{"compound": "U3Co2Si7", "space_group": "No. 65", "method": "r2SCAN meta-GGA", "theoretical density [g/cm³]": 8.69, "E_hull (compound itself excluded from the hull) [meV/atom]": -2, "cohesive energy per atom [eV atom⁻¹]": 5.38, "density of states at the Fermi level [per eV per atom]": 0.51}
{"compound": "RuSbP", "space_group": "No. 14", "method": "r2SCAN meta-GGA", "optical reflectivity R at 450 nm [%]": 42, "optical reflectivity R at 550 nm [%]": 40, "optical reflectivity R at 633 nm [%]": 39, "optical reflectivity R at 650 nm [%]": 39}
{"compound": "Sc3Ge2", "space_group": "No. 127", "method": "r2SCAN meta-GGA", "dimensionless electron–phonon coupling (EPC) strength λ": 0.50, "percentage of the electron-phonon coupling constant λ from the three lowest branches [%]": 19, "SC transition temperature (Tc) [K]": 1.4, "T_c (anisotropic) [K]": 2.8, "superconducting transition temperature from the McMillan formula [K]": 1.6, "critical temperature T_c estimated with the Allen–Dynes equation [K]": 1.6}
{"compound": "LaNi5As2", "space_group": "No. 71", "method": "r2SCAN meta-GGA", "elastic stiffness constant C11 [GPa]": 210, "elastic stiffness constant C12 [GPa]": 83.8, "elastic stiffness constant C13 [GPa]": 107, "elastic stiffness constant C22 [GPa]": 237, "elastic stiffness constant C23 [GPa]": 93.1, "elastic stiffness constant C33 [GPa]": 263}
{"compound": "tetragonal CuInS2(101) with a fcc Au(111) overlayer", "method": "r²SCAN+rVV10", "shortest interfacial contact distance [Å]": 2.44, "dipole-induced potential shift at the interface [eV]": -0.111}
{"compound": "Sr2TiO3F2", "space_group": "No. 129", "method": "r2SCAN meta-GGA", "maximum polar-mode LO frequency ω_LO [cm-1]": 893}
{"compound": "CaInSn2", "space_group": "No. 123", "method": "r2SCAN meta-GGA", "5p orbital population per Sn atom (occupied states)": 2.8, "occupied Sn 5p band centre relative to E_F [eV]": -2.65}
{"compound": "Cu2HfTeSe2", "space_group": "No. 12", "method": "r²SCAN shifted to the HSE06 gap", "refractive index n at 589 nm for polarisation normal to (100)": 3.44, "refractive index at 589 nm for light polarized along b": 3.56, "RI at 589 nm (along c)": 3.74}
{"compound": "Zr3IrAl3", "space_group": "No. 63", "method": "r2SCAN meta-GGA", "average net Bader charge per Zr atom [e]": 1.22}
{"compound": "(110) Sc2PdAg surface", "space_group": "No. 225", "system": "4.7 Å thick", "method": "AM05", "workfunction [eV]": 2.89}
{"compound": "(100) Pb4CdTe5 surface", "space_group": "No. 12", "system": "15.4 Å thick", "method": "HISS", "theoretical bandgap energy [eV]": 1.09}
{"compound": "ordered Cd0.4Hg0.4Zn0.2Te", "space_group": "No. 160", "method": "HSE06 hybrid DFT", "theoretical minimum direct energy gap [eV]": 0.669}
{"compound": "La3GaO", "space_group": "No. 123", "method": "MACE-MPA-0 (machine-learned potential)", "remark": "doubtful: it relaxed to a cell whose proportions differ from the given one's by over 8%", "C44 [GPa]": 28.66, "Poisson's ratio (Hill)": 0.336, "polycrystalline longitudinal sound velocity [km s⁻¹]": 3.587, "v_t (polycrystal) [km s⁻¹]": 1.782, "Debye characteristic temperature from elastic data [K]": 205.4}
{"compound": "Mn16SiC4", "space_group": "No. 12", "method": "r2SCAN meta-GGA", "total magnetic moment per atom [μ_B/atom]": 0.00}
{"compound": "chalcopyrite copper indium telluride", "system": "Cu self-interstitial, optimal growth conditions for forming the defect", "method": "r²SCAN+rVV10 with HSE06 band edges", "defect formation energy E^f for a mid-gap Fermi level [eV]": 1.21}
{"compound": "C13H14Cl2N2Zn", "space_group": "P21/m", "system": "(001) surface, ending in Cl over 2 H, from the bulk band edges", "method": "r²SCAN+rVV10", "surface ionization potential [eV]": 7.28}